Computed values

Formula; Symmetry; Theory; Mean screening shift of As 3d5/2 [eV]
calcium yttrium copper arsenide (CaYCuAs2); P6_3mc; r²SCAN; 0.25